With DFT (r2SCAN), we obtain for La3CoAg2 in Cmmm a mean Bader charge (La) of 1.10 e, a mean Bader charge (Co) of -1.41 e and a mean Bader charge (Ag) of -0.94 e.
Calculations on Au₄In₃Sn₃ in P3m1 with DFT (r2SCAN) yield a mean Bader charge (Au) of -0.90 e, a mean Bader charge (In) of 0.63 e and a mean Bader charge (Sn) of 0.57 e.
With DFT (r2SCAN), we obtain for Ta₂Cr₂CoNi in Amm2 a mean Bader charge (Ta) of 0.82 e, a mean Bader charge (Cr) of -0.03 e, a mean Bader charge (Co) of -0.67 e and a mean Bader charge (Ni) of -0.91 e.
Calculations on Sc₈GaC₄ in I4/m with DFT (r2SCAN) yield a mean Bader charge (Sc) of 1.46 e, a mean Bader charge (Ga) of -2.02 e and a mean Bader charge (C) of -2.41 e.
Calculations on (C₄H₄N₂)(C₂I₂F₄) in P1̄ with r2SCAN+rVV10 yield a mean Bader charge (C) of 0.76 e, a mean Bader charge (H) of 0.09 e, a mean Bader charge (N) of -1.28 e, a mean Bader charge (I) of 0.20 e and a mean Bader charge (F) of -0.69 e.
Calculations on FeCoAl₂ in P4/mmm with DFT (r2SCAN) yield a mean Bader charge (Fe) of -1.86 e, a mean Bader charge (Co) of -1.86 e and a mean Bader charge (Al) of 1.86 e.
Calculations on Ca₄RhAg in P4/mmm with DFT (r2SCAN) yield a mean Bader charge (Ca) of 1.22 e, a mean Bader charge (Rh) of -2.74 e and a mean Bader charge (Ag) of -2.12 e.
With DFT (r2SCAN), we obtain for KMnScS₃ in Cmcm a mean Bader charge (K) of 0.84 e, a mean Bader charge (Mn) of 1.11 e, a mean Bader charge (Sc) of 1.86 e and a mean Bader charge (S) of -1.27 e.
With DFT (r2SCAN), we obtain for Sr3TeO6 in P21/c a mean Bader charge (Sr) of 1.62 e, a mean Bader charge (Te) of 3.41 e and a mean Bader charge (O) of -1.38 e.
Calculations on MgV₂O₂(BO₃) in Pbam with r2SCAN+U yield a mean Bader charge (Mg) of 1.76 e, a mean Bader charge (V) of 1.73 e, a mean Bader charge (B) of 2.41 e and a mean Bader charge (O) of -1.53 e.
Calculations on KHIBr in Pm with r2SCAN+rVV10 yield a mean Bader charge (K) of 0.85 e, a mean Bader charge (H) of 0.22 e, a mean Bader charge (I) of -0.68 e and a mean Bader charge (Br) of -0.38 e.
Calculations on FePt₁₂Ga₃ in P4/mmm with DFT (r2SCAN) yield a mean Bader charge (Fe) of 1.07 e, a mean Bader charge (Pt) of -0.34 e and a mean Bader charge (Ga) of 0.99 e.
With DFT (r2SCAN), we obtain for Zr₂IrAu in P4/mmm a mean Bader charge (Zr) of 1.53 e, a mean Bader charge (Ir) of -1.74 e and a mean Bader charge (Au) of -1.32 e.
Calculations on BaAu₃ in R3̄m with DFT (r2SCAN) yield a mean Bader charge (Ba) of 1.40 e and a mean Bader charge (Au) of -0.47 e.
Calculations on Hf₄AgAu in P4/mmm with DFT (r2SCAN) yield a mean Bader charge (Ag) of -1.19 e and a mean Bader charge (Au) of -1.50 e.
Calculations on ordered Hf₀.₇₅Zr₀.₂₅O₂ in I4̄2m with DFT (r2SCAN) yield a mean Bader charge (Hf) of 2.74 e, a mean Bader charge (Zr) of 2.70 e and a mean Bader charge (O) of -1.37 e.
Calculations on CsRb₂KBr₄ in P2/m with r2SCAN+rVV10 yield a mean Bader charge (Cs) of 0.82 e, a mean Bader charge (Rb) of 0.84 e, a mean Bader charge (K) of 0.85 e and a mean Bader charge (Br) of -0.84 e.
Calculations on Tl₂PuSe₃ in P2₁/m with r2SCAN+rVV10 yield a mean Bader charge (Tl) of 0.55 e, a mean Bader charge (Pu) of 1.79 e and a mean Bader charge (Se) of -0.96 e.
With DFT (r2SCAN), we obtain for TiFe₆Ge₆ in P6/mmm a mean Bader charge (Ti) of 1.35 e, a mean Bader charge (Fe) of 0.15 e and a mean Bader charge (Ge) of -0.38 e.
Calculations on Ca₂Mn(PO₄)₂·2H₂O in P1̄ with r2SCAN+U yield a mean Bader charge (Ca) of 1.66 e, a mean Bader charge (Mn) of 1.61 e, a mean Bader charge (H) of 0.64 e, a mean Bader charge (P) of 3.86 e and a mean Bader charge (O) of -1.52 e.
With DFT (r2SCAN), we obtain for Zr₂Ir₄P₃ in P6̄2m a mean Bader charge (Zr) of 1.79 e, a mean Bader charge (Ir) of -0.70 e and a mean Bader charge (P) of -0.25 e.
Calculations on C₁₄H₁₆CuN₆S₂ in Cmc2₁ with r2SCAN+rVV10 yield a mean Bader charge (Cu) of 1.15 e, a mean Bader charge (C) of 0.34 e, a mean Bader charge (N) of -1.35 e, a mean Bader charge (H) of 0.11 e and a mean Bader charge (S) of 0.19 e.
Calculations on CaBi(BO₃)₂ in R3̄ with DFT (r2SCAN) yield a mean Bader charge (Ca) of 1.66 e, a mean Bader charge (Bi) of 2.28 e, a mean Bader charge (B) of 2.41 e and a mean Bader charge (O) of -1.46 e.
With DFT (r2SCAN), we obtain for BaZn3Sn4O12 in Im-3 a mean Bader charge (Ba) of 1.54 e, a mean Bader charge (Zn) of 1.35 e, a mean Bader charge (Sn) of 2.57 e and a mean Bader charge (O) of -1.32 e.